First-principles data

Crystal & Symmetry & Functional & Result \\
\hline
PdNiCo$_6$ & #225 & DFT (r2SCAN) & volume of the conventional unit cell 364.8 Å³; number of atoms in the cell 32; volume per atom 11.40 Å³ \\
Th$_2$BaAs$_3$ & #164 & DFT (r2SCAN) & cell volume V 181.3 Å³; number of atoms in the cell 6 \\
KAsTeO$_6$ & #74 & r2SCAN+rVV10 & volume of the conventional unit cell 461.2 Å³; number of formula units Z 4; volume per atom 12.81 Å³ \\
rutile hafnium(IV) oxide & - & DFT (r2SCAN) & unit cell volume 74.36 Å³; number of atoms in the cell 6 \\
calcium thioaluminate & #97 & DFT-PBEsol & conventional cell volume (Z = 2) 295.8 Å³ \\
Sn$_{12}$CuAu$_6$ & #148 & DFT-PBEsol & unit-cell volume (hexagonal axes, 57 atoms) 1432 Å³; volume per atom 25.13 Å³ \\
phosphorus(V) sulfide & #9 & r2SCAN+rVV10 & unit cell volume (Z = 4) 1654 Å³ \\
rock-salt indium monoarsenide & #225 & PBE+rVV10L & cell volume (8 atoms) 187.2 Å³ \\
Ti$_2$Sc$_2$O$_7$ & #227 & DFT (r2SCAN) & unit-cell volume (Z = 8) 946.4 Å³ \\
Ir$_4$Cr & #87 & MACE-MPA-0 (machine-learned potential) & cell volume V (Z = 2) 140.7 Å³ \\
Ni$_{11}$P$_2$ & #12 & DFT-PBE & volume of the unit cell 285.7 Å³; number of atoms in the cell 26; volume per atom 10.99 Å³ \\
lead tungsten oxide & #141 & LAK & conventional cell volume 422.0 Å³; number of atoms in the cell 24 \\
TbNiNpO6 & P-31c & r2SCAN+U & conventional cell volume (Z = 2) 237.6 Å³ \\
CaYS2 & R-3m & DFT (LDA) & unit cell volume (hexagonal axes, Z = 3) 246.0 Å³ \\
lithium fluoride & - & r2SCAN0 & unit cell volume 62.00 Å³; number of formula units Z 4; volume per atom 7.750 Å³ \\
Sc$_2$BiLaO$_6$ & #146 & CAM-B3LYP+SOC & volume of the unit cell (hexagonal axes) 411.8 Å³; number of formula units Z 3 \\